Task: estimate the HSE result for barium metatantalate (space group Pbam).
Answer: conventional cell volume 249.5 Å³ and number of formula units Z 2

Q: What does HSE give for Mg2Be3Se4Te (space group Imm2)?
A: The conventional cell volume is 430.4 Å³ and the number of formula units Z is 2.

Q: What does DFT-LDA give for brannerite-type zinc metavanadate (space group C2/m)?
A: The conventional cell volume is 187.1 Å³ and the number of atoms in the cell is 18.

Task: estimate the GGA-PBEsol result for NiPdSi (space group P-62m).
Answer: conventional cell volume (9 atoms) 111.9 Å³ and volume per atom 12.43 Å³

Q: What does r2SCAN+U give for SrLa2MnO6 (space group Pmmn)?
A: The conventional cell volume (20 atoms) is 270.6 Å³ and the volume per atom is 13.53 Å³.

Q: What does HSE06+D3 give for tantalum pentafluoride (space group P4/n)?
A: The conventional cell volume (Z = 2) is 174.2 Å³.

Task: estimate the HSE result for Na2Zn3(SeO3)4 (space group C2/c).
Answer: conventional cell volume (Z = 4) 1247 Å³ and volume per atom 14.84 Å³

Q: What does r2SCAN+rVV10 give for RaSr2Cl6 (space group Immm)?
A: The conventional cell volume is 544.1 Å³, the number of atoms in the cell is 18 and the volume per atom is 30.23 Å³.

Task: estimate the rVV10 result for HfReS2Se2 (space group P-3m1).
Answer: conventional cell volume (Z = 1) 132.4 Å³ and volume per atom 22.07 Å³

Q: What does r²SCAN give for Zn2ScTi2TaO10 (space group P21/c)?
A: The conventional cell volume (Z = 4) is 773.1 Å³.

Q: What does r2SCAN+D3(BJ) give for Bi3S3Te2 (space group I4/mmm)?
A: The conventional cell volume is 856.2 Å³ and the number of atoms in the cell is 32.

Task: estimate the r²SCAN result for CaFePdAs2 (space group I-4m2).
Answer: conventional cell volume 185.4 Å³ and number of formula units Z 2

Task: estimate the r2SCAN+rVV10 result for WSTe (space group P2/m).
Answer: conventional cell volume 128.1 Å³, number of formula units Z 2 and volume per atom 21.35 Å³

Q: What does revTPSS give for ScRhPt2 (space group P4/mmm)?
A: The conventional cell volume is 60.82 Å³ and the number of formula units Z is 1.

Task: estimate the MACE-MPA-0 (machine-learned potential) result for rutile tin dioxide (space group P42/mnm).
Answer: conventional cell volume 75.20 Å³ and number of atoms in the cell 6

Task: estimate the GGA-PBEsol result for In5P2Sb3 (space group I-4m2).
Answer: conventional cell volume (20 atoms) 613.8 Å³

Task: estimate the revPBE result for hexagonal perovskite Ba5Nb4O15.
Answer: conventional cell volume 361.2 Å³ and number of formula units Z 1

Q: What does r²SCAN give for Cd4SnS3Te2 (space group R3m)?
A: The conventional cell volume (hexagonal axes) is 721.7 Å³ and the number of formula units Z is 3.

Q: What does r2SCAN+D4 give for Mg2CdZnS4 (space group P-4m2)?
A: The conventional cell volume is 178.2 Å³, the number of formula units Z is 1 and the volume per atom is 22.27 Å³.

Task: estimate the r2SCAN+D4 result for Ba4P2FBr (space group P2/m).
Answer: conventional cell volume 270.9 Å³, number of formula units Z 1 and volume per atom 33.86 Å³

Task: estimate the r2SCAN0 result for Sr3Al3NbSi2O14 (space group P321).
Answer: conventional cell volume 289.3 Å³ and number of atoms in the cell 23

Task: estimate the rev-vdW-DF2 result for Sc2Ge2Te5 (space group P-3m1).
Answer: conventional cell volume 256.8 Å³ and number of atoms in the cell 9

Q: What does r2SCAN+rVV10 give for SnIr2O7 (space group Cmc21)?
A: The conventional cell volume (40 atoms) is 458.4 Å³.

Q: What does PET-OMAD-S (machine-learned potential) give for Pb3CdSSe3 (space group R3m)?
A: The conventional cell volume (hexagonal axes, Z = 3) is 626.7 Å³ and the volume per atom is 26.11 Å³.

Task: estimate the r²SCAN result for La2MnZnN (space group P4/mmm).
Answer: conventional cell volume 106.4 Å³, number of formula units Z 1 and volume per atom 21.29 Å³

Q: What does GGA-PBEsol give for LaNiO4 (space group P-1)?
A: The conventional cell volume (6 atoms) is 76.76 Å³ and the volume per atom is 12.79 Å³.

Task: estimate the PBE+D3(BJ) result for SiO2 (space group I4/mcm).
Answer: conventional cell volume 153.7 Å³ and number of atoms in the cell 12

Q: What does BLYP give for B20 RuGe (space group P213)?
A: The conventional cell volume (8 atoms) is 125.8 Å³.

Task: estimate the HSE result for CuZn2(AsO4)2 (space group P-1).
Answer: conventional cell volume 159.0 Å³, number of atoms in the cell 13 and volume per atom 12.23 Å³

Q: What does r2SCAN+rVV10 give for VO(AsO4) (space group P4/n)?
A: The conventional cell volume (14 atoms) is 163.5 Å³ and the volume per atom is 11.68 Å³.

Task: estimate the r²SCAN result for TiV6Mo5 (space group Cmmm).
Answer: conventional cell volume 345.8 Å³ and number of formula units Z 2

Q: What does r2SCAN+rVV10 give for C2H8N6NiS2 (space group P21/c)?
A: The conventional cell volume is 369.1 Å³ and the number of atoms in the cell is 38.